DFT results

The (191) surface of Hf2Ru5Ga2 (Cmcm, orthorhombic) was studied in DFT (r2SCAN) (remark: on (191), next to Hf and Ru), where its kinetic barrier to dissociative adsorption of N2 gas with the r2SCAN meta-GGA equals 0.17 eV, its DFT-r2SCAN reaction barrier for N2 dissociation from the adsorbed molecular precursor equals 1.70 eV, its r2SCAN transition-state energy for N2 dissociation equals 0.17 eV and its adsorption energy ΔE_ads of N2 dissociated into neighboring fragments, calculated with r2SCAN equals -1.32 eV.

Within hybrid DFT (HSE06), HfFeIr2 (P4/mmm) (remark: doubtful: the cell isn't fully relaxed; without LO-TO splitting) is found to have a highest Γ-point phonon frequency of 227 cm-1.

Within r2SCAN+rVV10 with HSE06 band edges, hexagonal Nb2GaC (0001) on a rhombohedral Al2O3 (0001) substrate (remark: this method failed a lab check: a barrier's change between two metals on one substrate) is found to have a barrier height Φ_Bn of 3.74 eV and a barrier height Φ_Bp of 4.45 eV.

The Mössbauer hyperfine parameters of 121Sb in AgSbS (Pnma, orthorhombic) was studied in r2SCAN+rVV10, where its δ(Sb) relative to InSb equals -1.84 mm/s, its electric quadrupole interaction parameter eQV_zz for antimony equals -9.36 mm/s, its V_zz at the Sb nucleus equals 21.3 ×10²¹ V/m² and its (V_xx − V_yy)/V_zz at the Sb site equals 0.92.

Within DFT (r2SCAN), Ca2Pd2Zn (C2/c, monoclinic) is found to have a real relative permittivity (n² − k²) at 633 nm of -7.1 and an imaginary permittivity ε″ at 633 nm of 13.

P4ON6 (Pnnm, orthorhombic) was studied in GW (G0W0@r2SCAN), where its calculated minimum direct band gap equals 7.46 eV, its QP renormalization factor Z_VBM equals 0.80 and its renormalisation factor Z at the conduction-band minimum equals 0.83.

Cs2MgTe2 (Ibam, orthorhombic) was studied in r2SCAN+rVV10, where its modulus of the magnesium nuclear quadrupole coupling e²Qq/h equals 2.02 MHz, its highest Mg NQR frequency equals 0.591 MHz, its V_zz at the Te nucleus equals -9.54 ×10²¹ V/m² and its (V_xx − V_yy)/V_zz at the Te site equals 0.04.

Ba2RuCuN (P4/mmm, tetragonal) was studied in DFT-PBEsol, where its bulk modulus B equals 64 GPa.

The (0001) surface of Al3BC (P3m1) was studied in DFT (r2SCAN), where its surface energy γ equals 0.54 J/m^2.

VCrC2 (R-3m) was studied in DFT (r2SCAN), where its bulk modulus B equals 283 GPa.

Within r2SCAN+rVV10, an orthorhombic YCuS2 (001)/cubic Li2Te (111) stack is found to have a separation work of 0.36 J/m^2, a shortest film–substrate distance of 2.50 Å and a dipole-induced potential shift at the interface of 0.49 eV.

Within r2SCAN+rVV10 with HSE06 band edges, orthorhombic Ca2Si (100) covered by hexagonal BN (0001) is found to have a valence band offset E_v(film) − E_v(substrate) of -4.88 eV and a conduction band offset E_c(film) − E_c(substrate) of -0.04 eV.

a cubic TiPtSn (100)/tetragonal AgAlSe2 (101) stack was studied in r2SCAN+rVV10, where its separation work equals 1.33 J/m^2, its shortest film–substrate distance equals 2.42 Å and its dipole-induced potential shift at the interface equals -0.72 eV.

aluminum (Fm-3m, cubic) was studied in DFT (r2SCAN), where its mean onsite force constant of the aluminum atoms equals 91 N/m.

Na2Pb(CO3)2 (R-3, rhombohedral) was studied in r2SCAN shifted to the HSE06 gap + SOC, where its refractive index in the long-wavelength limit equals 1.75, its electronic contribution to the dielectric constant equals 3.08, its n at 589 nm equals 1.79, its long-wavelength refractive-index anisotropy equals 0.142, its birefringence Δn at 589 nm equals 0.160 and its Abbe number V_d equals 26.

Within r2SCAN+rVV10 with HSE06 band edges, V_In in AgIn3P2Te2 (P-4m2, tetragonal) (Wyckoff 2f, x = 0.5, y = 0.5, z = 0.28, most favourable chemical potentials for this defect) (remark: further charges may be stable) is found to have a formation energy (charge -2, Fermi level at VBM) of 2.94 eV and a formation energy (charge -3, Fermi level at VBM) of 4.02 eV.